Within r²SCAN, Mg6Ti8Nb4N17 (I41/a) is found to have a volume of the unit cell of 1420 Å³ and a number of atoms in the cell of 140. trigonal CuAsTeSe (P3m1, trigonal) was studied in r2SCAN+rVV10, where its volume of the conventional unit cell equals 92.48 Å³, its number of formula units Z equals 1 and its volume per atom equals 23.12 Å³. Within GGA-PBEsol, tetragonal Zn₂RuZr (P4/mmm, tetragonal) is found to have a unit cell volume of 61.53 Å³ and a number of formula units Z of 1. Within PET-OMATPES (a learned potential that was trained on r2SCAN), at its own relaxed structure and not DFT's, B2 nickel monoaluminide is found to have a conventional cell volume of 23.40 Å³, a number of formula units Z of 1 and a volume per atom of 11.70 Å³. Within r2SCAN+U, rhombohedral NiSr₂Ba₂O₅ (R3̄m, rhombohedral) is found to have a unit cell volume (hexagonal axes) of 499.8 Å³ and a number of formula units Z of 3. tetragonal CHB (P4/nmm, tetragonal) was studied in r2SCAN+rVV10, where its volume of the unit cell (6 atoms) equals 41.16 Å³. Within HSE06, La2Te3O12 (P21/c) is found to have a volume of the unit cell of 958.1 Å³ and a number of formula units Z of 4. Ta2ZnC (R-3m) was studied in r2SCAN+D3(BJ), where its cell volume V (hexagonal axes, Z = 3) equals 168.0 Å³ and its volume per atom equals 14.00 Å³. Within rVV10, trigonal cadmium sulfide (P3₂21, trigonal) is found to have a unit cell volume (6 atoms) of 135.5 Å³. orthorhombic TiNb₂HfO₈ (Cmm2, orthorhombic) was studied in GGA-PBE, where its unit cell volume equals 286.8 Å³, its number of formula units Z equals 2 and its volume per atom equals 11.95 Å³. Within PET-MAD-S 1.6 (machine-learned potential), orthorhombic GaZn₂Pt₃Zr₃ (Amm2, orthorhombic) is found to have a volume of the conventional unit cell (Z = 2) of 313.3 Å³. Within r²SCAN, MgBe3O4 (P63mc) is found to have a unit-cell volume of 127.8 Å³, a number of atoms in the cell of 16 and a volume per atom of 7.990 Å³. Within Stillinger-Weber (force field), rhombohedral Zn₃HgS₃Te (R3m, rhombohedral) is found to have a unit-cell volume (hexagonal axes) of 551.3 Å³ and a number of formula units Z of 3. Within GGA-PBE, hexagonal Ru₂Lu₃ (P6₃/m, hexagonal) is found to have a cell volume V (10 atoms) of 224.2 Å³. TlAlPAs (Pmm2) was studied in r²SCAN, where its volume of the unit cell (8 atoms) equals 200.1 Å³. 2H-SiGe was studied in GGA-PBE, where its cell volume V equals 87.74 Å³ and its number of formula units Z equals 2.